When Cl2PSe4Tl5 (No. 38) is calculated with r²SCAN+rVV10, the ⟨V_Bader⟩(Tl) is 32.0 Å³, the ⟨V_Bader⟩(P) is 14.9 Å³, the ⟨V_Bader⟩(Se) is 31.4 Å³ and the ⟨V_Bader⟩(Cl) is 30.2 Å³.